Simulation summary

r²SCAN gives a random alloy of Sc0.5Y0.5Ge in Cmcm a mixing energy per atom (ΔE_mix) of 24.6 meV/atom, a solid-solution interaction parameter W of 0.197 eV per shared site, a mass density of 5.53 g/cm3 and a unit-cell volume increase over the Vegard value of 0.5 %. r²SCAN gives a random alloy of La0.625Y0.375VO4 in I41/amd a mixing energy per atom (ΔE_mix) of 10.1 meV/atom, a solid-solution interaction parameter W of 0.258 eV per shared site, a mass density of 4.49 g/cm3 and a unit-cell volume increase over the Vegard value of 0.1 %. r2SCAN+U predicts that a random alloy of CaMn0.25Ti0.75O3 in No. 62 has a mixing energy per atom (ΔE_mix) of -3.5 meV/atom, a solid-solution interaction parameter W of -0.094 eV per shared site, a net spin magnetic moment per atom of 0.00 Bohr magnetons per atom, a mass density of 4.17 g/cm3 and a unit-cell volume increase over the Vegard value of 0.1 %. r²SCAN predicts that a random alloy of BeS0.369Se0.631 in No. 216 has a mixing energy per atom (ΔE_mix) of 12.1 meV/atom, a solid-solution interaction parameter W of 0.104 eV per shared site, a mass density of 3.64 g/cm3 and a unit-cell volume increase over the Vegard value of 0.0 %. r²SCAN predicts that a random alloy of Ti0.75Hf0.25CuSn in No. 186 has a mixing energy per atom (ΔE_mix) of 3.0 meV/atom, a solid-solution interaction parameter W of 0.048 eV per shared site, a net spin magnetic moment per atom of 0.00 Bohr magnetons per atom, a mass density of 8.42 g/cm3 and a unit-cell volume increase over the Vegard value of 0.6 %. r2SCAN+U gives a random alloy of Fe0.25Zn0.75Ta2O6 in No. 136 a mixing energy per atom (ΔE_mix) of 0.1 meV/atom, a solid-solution interaction parameter W of 0.004 eV per shared site, a mass density of 8.35 g/cm3 and a unit-cell volume increase over the Vegard value of 0.0 %. r2SCAN+rVV10 gives a random alloy of Sb2S2.25Se0.75 in No. 62 a mixing energy per atom (ΔE_mix) of 4.5 meV/atom, a solid-solution interaction parameter W of 0.040 eV per shared site, a mass density of 4.87 g/cm3 and a unit-cell volume increase over the Vegard value of 0.4 %. r2SCAN+U predicts that a random alloy of Ni0.5Mn0.5WO4 in No. 13 has a mixing energy per atom (ΔE_mix) of 4.6 meV/atom, a solid-solution interaction parameter W of 0.110 eV per shared site, a net spin magnetic moment per atom of 0.00 Bohr magnetons per atom, a mass density of 7.57 g/cm3 and a unit-cell volume increase over the Vegard value of -0.2 %.